Mn₂O₃S₂Y₂ (space group #119)
functional: HSE06
calculated minimum vertical gap between the valence and conduction bands: 3.72 eV

CuInZrS3 (space group Cmcm)
functional: HSE06
calculated minimum vertical gap between the valence and conduction bands: 1.15 eV
calculated band gap with SOC: 1.14 eV

F₆MgU (space group #225)
functional: HSE06
calculated minimum vertical gap between the valence and conduction bands: 3.61 eV

BiCrO₄ (space group #63)
functional: HSE06
calculated minimum vertical gap between the valence and conduction bands: 2.28 eV
calculated band gap with SOC: 2.30 eV

AlSCl (space group C2/m)
functional: HSE06
calculated minimum vertical gap between the valence and conduction bands: 4.99 eV
calculated band gap with SOC: 4.89 eV

K3Na2TlF6 (space group C2/m)
functional: HSE06
calculated minimum vertical gap between the valence and conduction bands: 4.91 eV
calculated band gap with SOC: 4.66 eV
calculated direct band gap with SOC: 4.66 eV

FHgI (space group #11)
functional: HSE06+D3
calculated minimum vertical gap between the valence and conduction bands: 1.84 eV
calculated band gap with SOC: 1.51 eV
theoretical density: 7.52 g/cm^3
decomposition energy ΔEd (compound minus competing phases): 10 meV/atom

As₂Pd (space group #15)
functional: HSE06
calculated minimum vertical gap between the valence and conduction bands: 0.92 eV
calculated band gap with SOC: 0.78 eV

defect chalcopyrite Ga₂HgTe₄
functional: HSE06
calculated minimum vertical gap between the valence and conduction bands: 1.53 eV
calculated band gap with SOC: 1.22 eV
calculated direct band gap with SOC: 1.22 eV

Bi₂S₃Sn₂Te₂ (space group #164)
functional: HSE06+D3
calculated minimum vertical gap between the valence and conduction bands: 0.16 eV
theoretical density: 6.90 g/cm^3
decomposition energy ΔEd (compound minus competing phases): 46 meV/atom

Ba₃H₂O₅Sc₂ (space group #139)
functional: HSE06
calculated minimum vertical gap between the valence and conduction bands: 5.08 eV
calculated band gap with SOC: 4.95 eV

Au₄ClI₃ (space group #35)
functional: HSE06
calculated minimum vertical gap between the valence and conduction bands: 2.32 eV
calculated band gap with SOC: 1.93 eV
calculated direct band gap with SOC: 2.19 eV

La4Ni2ZrTiO12 (space group P-1)
functional: r2SCAN+U
calculated minimum vertical gap between the valence and conduction bands: 2.42 eV
calculated band gap with SOC: 2.25 eV

Ce₄FeO₁₀ (space group #13)
functional: HSE06
calculated minimum vertical gap between the valence and conduction bands: 2.21 eV

AsILi₆O₅ (space group #216)
functional: HSE06
calculated minimum vertical gap between the valence and conduction bands: 5.43 eV
calculated band gap with SOC: 5.21 eV
calculated direct band gap with SOC: 5.27 eV

AuBiO₃ (space group #62)
functional: HSE06
calculated minimum vertical gap between the valence and conduction bands: 2.05 eV
calculated band gap with SOC: 2.07 eV
calculated direct band gap with SOC: 2.10 eV